[PET-MAD-S 1.6+D3(BJ) (machine-learned potential)] Ag₂Cl₆Zr in R-3, biaxially strained by +1% in the (0001) plane: lowest optical phonon at the zone centre (negative if imaginary) = 40.03 cm⁻¹
[r²SCAN] Sc4PSe3 in I4/mmm: field gradient Vzz (P) = -2.52 ×10²¹ V/m², field gradient's asymmetry (P) = 0.00
[HSE] Mg2GaPN4 in I-4: least vertical distance from the electrons' band to the next, near its edge, in HSE06, up to 5 eV = 0.05 eV
[r2SCAN+U+rVV10] Cl₆KNiSc in P312: mean Bader basin volume (K) = 21.6 Å³, mean Bader basin volume (Ni) = 10.2 Å³, mean Bader basin volume (Sc) = 9.6 Å³, mean Bader basin volume (Cl) = 31.5 Å³
[r²SCAN] H₁₂K₂N₆Sn in R-3: electrons per atom (filled shells, K 3p) = 6.0, band centre from the valence band top (filled shells, K 3p) = -12.27 eV, electrons per atom (filled shells, Sn 5s) = 0.9, band centre from the valence band top (filled shells, Sn 5s) = -7.07 eV, electrons per atom (filled shells, Sn 5p) = 1.2, band centre from the valence band top (filled shells, Sn 5p) = -3.29 eV
[HSE] Hf₂N₃Na in P-3m1, biaxially strained by +0.5% in the (0001) plane (remark: without LO-TO splitting): highest zone-center phonon = 652 cm⁻¹
[HSE] AsBePSn in I2₁2₁2₁, oxygen dopant on a phosphorus site (remark: further charges may be stable): transition level above valence band (+1/-1) = 0.20 eV, transition level below conduction band (+1/-1) = 1.18 eV, transition level above valence band (-1/-2) = 1.27 eV, transition level below conduction band (-1/-2) = 0.11 eV
[GFN1-xTB (tight binding)] WMo3S6Se2 in Imm2, +5.4% shear strain between [001] and [100] (remark: doubtful: it relaxed to a cell whose proportions differ from the given one's by over 8%): theoretical band gap = 0.72 eV